DFT-r2SCAN predicts that ZnNiTh₂Ge₂ (Pmm2) has a shear elastic modulus of 64 GPa and an E-modulus of 163 GPa. DFT-r2SCAN predicts that ErFe2Ge2 (I4/mmm) has a shear elastic modulus of 57.1 GPa, an E-modulus of 147 GPa, a Poisson's ratio ν of 0.29, a calculated density of 8.59 g/cc, an incompressibility K of 116 GPa and a universal anisotropy factor AU of 0.39.